We ran HSE06 hybrid DFT on Be on the In site next to Zn on the In site in indium phosphide (remark: the host may rearrange around Be_In–Zn_In(0)) and found that its net spin moment at charge 0 is 0 μB. We ran SCAN+rVV10 on PbGa2Se2Te2 (Cccm) and found that its ΔHf is -0.4 eV atom⁻¹. We ran r2SCAN meta-GGA on Zr2RuPdBi2 (I-42d) and found that its size of the Ru NMR quadrupolar coupling CQ is 6.21 MHz, its frequency of the uppermost Ru NQR line is 1.86 MHz, its electric field gradient Vzz at Bi is -10.8 ×10²¹ V/m², its ηQ(Bi) is 0.80, its size of the Bi NMR quadrupolar coupling CQ is 111 MHz and its frequency of the uppermost Bi NQR line is 17.5 MHz. When trigonal ordered Ba0.5Sr0.5AuAs (P-3m1, trigonal) is calculated with r2SCAN+rVV10, the colour parameter L* is 72, the a* coordinate in CIELAB color space is -2, the colour coordinate b* is -2 and the CIE 1976 a,b chroma is 3. We ran r2SCAN meta-GGA on PbFCl-type strontium fluorobromide and found that its constant-volume specific heat (Cv, 298 K) is 0.379 kJ/(kg K). When a neutral vacancy on the Sb sublattice (site 1 of 2) in monoclinic Sc6AsP2Sb3 (C2/m, monoclinic) (36-atom cell, from the pure elements) is calculated with r2SCAN meta-GGA, the E_f is 2.6 eV. When tetragonal SrPbMo2O8 (I-4, tetragonal) (+1.6% uniaxial strain along [001]) is calculated with DFT (PBEsol), the computed band-gap energy is 3.0 eV. We ran r2SCAN meta-GGA on tetragonal CuAl (P4/nmm, tetragonal) and found that its DOS at the Fermi level is 0.22 per eV per atom. When monoclinic Ti2Mn4Zn3C3 (C2/c, monoclinic) is calculated with r2SCAN meta-GGA, the average Ti Bader charge is 1.58 e, the average Mn Bader charge is 0.75 e, the average Zn Bader charge is -0.44 e and the average C Bader charge is -1.62 e. We ran r2SCAN meta-GGA on orthorhombic iridium monoboride (Cmcm, orthorhombic) and found that its elastic constant C44 is 26.6 GPa, its elastic constant C55 is 227 GPa and its elastic constant C66 is 52.2 GPa. We ran r2SCAN meta-GGA on monoclinic Li4Ca3Si2N6 (C2/m, monoclinic) and found that its bandgap pressure coefficient αP is 9.8 meV/GPa, its computed band gap volume deformation potential is -1.05 eV, its computed volume deformation potential of the minimum direct band gap is -1.03 eV and its bulk modulus B is 106 GPa. When hexagonal Lu5Si3 (P63/mcm, hexagonal) is calculated with r2SCAN meta-GGA, the DOS at the Fermi level is 0.46 per eV per atom. We ran DFT (PBEsol) on rhombohedral TiNb3Co7Cu (R3m, rhombohedral) and found that its ΔHf is -0.2 eV atom⁻¹. When triclinic C8H12Cl4N4O2V2 (P-1, triclinic) (at 1 GPa) is calculated with r2SCAN+D3(BJ), the net magnetization is 0.1 μ_B/atom. We ran HSE06 hybrid DFT on triclinic NaGe2H3O5 (P1, triclinic) and found that its computed min. direct gap is 3.367 eV, its GH is 13.36 GPa, its Young's modulus (Voigt–Reuss–Hill average) is 35.53 GPa, its VRH Poisson's ratio is 0.329, its vL (polycrystal) is 4.386 km/s and its polycrystalline transverse sound velocity is 2.214 km/s. We ran r2SCAN meta-GGA on CuAu6Ga2 (C2/m) and found that its mean imaginary part of the interband dielectric function from 800 to 2500 nm is 39. When electrons as charge carriers in monoclinic silica (P21/c, monoclinic) is calculated with HSE06+SOC, the Seebeck coefficient at 900 K and a carrier concentration of 1e+18 cm⁻³ is -556 μV/K, the Seebeck coefficient at 900 K and a carrier concentration of 1e+19 cm⁻³ is -358 μV/K and the Seebeck coefficient at 900 K and a carrier concentration of 1e+20 cm⁻³ is -173 μV/K. We ran r2SCAN meta-GGA on alpha-manganese telluride and found that its density is 6.19 g/cm³, its energy above the lowest-energy combination of other phases is 48 meV/atom and its cohesive energy Ec is 3.31 eV atom⁻¹. In experiments on it, the density is 6 g/cm³ (hexagonal, 298 K) and the cohesive energy is 585 kJ/mol (heats of formation). When monoclinic La4Pt3Cu (Pm, monoclinic) is calculated with r2SCAN meta-GGA, the width of the hyperbolic frequency range is 0.00 eV and the mean imaginary part of the interband dielectric function from 800 to 2500 nm is 36. We ran HSE06 hybrid DFT on Bi4Au2O9 (P-421c) and found that its computed minimum direct band gap is 2.71 eV, its computed band-gap energy (incl. SOC) is 2.27 eV, its density is 9.67 g/cm³ and its energy above the lowest-energy combination of other phases is -6 meV/atom. When triclinic C20H6F10N2 (P-1, triclinic) is calculated with r2SCAN+rVV10, the energy above the convex hull is 364 meV/atom, the cohesive energy Ec is 5.36 eV atom⁻¹ and the density is 1.94 g/cm³. We ran MN15 on tetragonal perovskite barium titanate and found that its computed min. direct gap is 5.458 eV and its median photon energy of the optical transitions is 10.61 eV. Experimentally, it has a smallest direct gap of 3.13 eV (tetragonal, single crystal, 298 K, from k^2 extrapolation, optical absorption edge). We ran r2SCAN+rVV10 on the RhTe(10-10)/Se(10-10) interface and found that its shortest interfacial contact distance is 3.28 angstrom and its dipole potential step across the interface is 0.09 eV. When monoclinic Cs3TmY2S6 (C2/m, monoclinic) is calculated with r2SCAN+rVV10, the me* (DOS) is 1.2 mₑ, the conduction band effective density of states Nc at 300 K is 3.2e+19 per cm³, the E_CB2 − E_CB1 is 0.58 eV, the hole effective mass mp* is 1.0 mₑ, the mdh* is 1.9 mₑ and the Nv at 300 K is 6.8e+19 per cm³. We ran r2SCAN with HSE06's shift on amorphous Se0.37Ge0.33S0.3 (remark: a learned potential made the glass; this method failed a lab check: Tauc gap, between like materials) and found that its computed Tauc gap is 1.788 eV. We ran r2SCAN+rVV10 on the tetragonal KMnAs (001) surface (P4/nmm, tetragonal) (terminated by K over As) (remark: The ionisation energy lies outside the usual range, so it may be wrong) and found that its computed forbidden gap width at the crystal surface is 0.52 eV. We ran r2SCAN meta-GGA on hexagonal AcPt2Al (P63/mmc, hexagonal) and found that its density is 12.07 g/cm³, its energy above the lowest-energy combination of other phases is 48 meV/atom, its cohesive energy Ec is 5.80 eV atom⁻¹ and its DOS at the Fermi level is 0.46 per eV per atom. We ran r2SCAN+rVV10 shifted to the HSE06 gap on matlockite-type barium fluoroiodide and found that its photon energy hν at the 1 per micron onset of direct absorption is 5.52 eV, its computed absorption onset energy minus bandgap is 0.54 eV, its photon energy hν at the 10 per micron onset of direct absorption is 6.24 eV, its linear absorption coefficient (direct transitions, 589 nm) is 0.00 per μm and its limiting efficiency of a 0.5-micrometre-thick solar cell based on the direct absorption spectrum is 0.0 %. When rhombohedral Ba6PtAu2S (R3, rhombohedral) is calculated with HSE06 hybrid DFT, the computed band-gap energy is 0.0 eV. We ran r2SCAN meta-GGA on Ba3SrPd8 (R3m) and found that its bulk elastic modulus is 83 GPa. We ran r2SCAN shifted to the HSE06 gap on triclinic Li3CuB3O7 (P-1, triclinic) and found that its photon energy hν at the 1 per micron onset of direct absorption is 4.54 eV, its computed absorption onset energy minus bandgap is 0.02 eV, its photon energy hν at the 10 per micron onset of direct absorption is 4.54 eV, its linear absorption coefficient (direct transitions, 589 nm) is 0.00 per μm and its limiting efficiency of a 0.5-micrometre-thick solar cell based on the direct absorption spectrum is 0.0 %. When tetragonal V2Ni9Ga (P4/mmm, tetragonal) is calculated with r2SCAN meta-GGA, the colour parameter L* is 86, the a* coordinate in CIELAB color space is 1, the colour coordinate b* is 1 and the CIE 1976 a,b chroma is 1.